First-principles data

compound	symmetry	functional	result
NaCu15Ga16Te16S16	P1	r2SCANh	unit cell volume (64 atoms) 1462 Å³
Hf4Co3Au	Pm	PBEsol	unit cell volume (Z = 1) 131.3 Å³
YCu3Pt4O12	Im-3	r²SCAN	unit cell volume 428.8 Å³; number of formula units Z 2
alpha-SnS	Pnma	vdW-DF3-opt2	unit cell volume 195.3 Å³; number of formula units Z 4
CaNiCu3Al	Amm2	r²SCAN	unit cell volume (12 atoms) 180.2 Å³; volume per atom 15.02 Å³
Lu2Mn2Si2C	C2/m	r²SCAN	unit cell volume (14 atoms) 216.3 Å³
Ag2TiTe3	C2/m	r2SCAN+rVV10	unit cell volume (Z = 4) 596.6 Å³; volume per atom 24.86 Å³
PdAgCu3	C2/c	EAM (force field)	unit cell volume 274.7 Å³; number of atoms in the cell 20
CdZn4Se4Te	Cm	PET-OMAD-S (machine-learned potential)	unit cell volume 490.4 Å³; number of atoms in the cell 20
Zr5Ge3	P63/mcm	SevenNet-0 (machine-learned potential)	unit cell volume 322.7 Å³; number of atoms in the cell 16
Sc4Pd15In	P4/mmm	r²SCAN	unit cell volume 315.0 Å³; number of formula units Z 1
zinc-blende KCl	-	PET-OMAD-S (machine-learned potential)	unit cell volume 336.9 Å³; number of formula units Z 4
Hf5Ni2Ir	I4/mcm	r²SCAN	unit cell volume (32 atoms) 578.9 Å³
Cs3LaI4Br2	P-4	r²SCAN	unit cell volume (20 atoms) 951.0 Å³; volume per atom 47.55 Å³
Ca2Pt7AlP3	I-4m2	r²SCAN	unit cell volume (26 atoms) 433.4 Å³
TiNbN2	I41/amd	r²SCAN	unit cell volume 162.2 Å³; number of formula units Z 4